Computed values

| Formula | Symmetry | System | Method | Remark | Result |
|---|---|---|---|---|---|
| Zr6C2N | P-31m | - | DFT-r2SCAN | - | Im ε_inter at ħω = 3 eV 12; Im ε_inter at ħω = 5 eV 8.0 |
| HfPdSb | Pnma | Si as a dilute alloying solute | DFT-r2SCAN | it replaces Sb; with a chemical potential of -0.64 eV for the replaced atom | solution energy E_sol (elemental solute reference) -1.54 eV |
| Cd3ZnO4 | Pmn21 | O-site vacancy, site 4b, x/a = 0.23, y/b = 0.68, z/c = 0.6 | DD-RSH-CAM | further charges may be stable | (0/2+) level relative to the valence band maximum 1.77 eV; (0/2+) level's depth below the conduction band minimum 0.14 eV |
| Pb2MgZnSe4 | Pmmm | - | DFT-r2SCAN | - | cell volume per atom 25 Å³/atom |
| La4As3S | Cmmm | - | r2SCAN+rVV10 | - | bulk modulus B_0 75 GPa |
| NiPtO4 | P-3m1 | 2/2 SL | r2SCAN+rVV10 | - | cell volume per atom 11 Å³/atom |
| Hf5TiC6 | C2/m | - | DFT-r2SCAN | - | Im ε_inter at ħω = 0.5 eV 26; Im ε_inter at ħω = 0.75 eV 32; Im ε_inter at ħω = 1 eV 25; Im ε_inter at ħω = 1.25 eV 20; Im ε_inter at ħω = 1.5 eV 17; Im ε_inter at ħω = 2 eV 15 |
| LiCuP3O9 | P212121 | - | r2SCAN+U | - | convex hull distance ΔE_hull 0.0 meV atom⁻¹; D_calc 3.31 g/cm3 |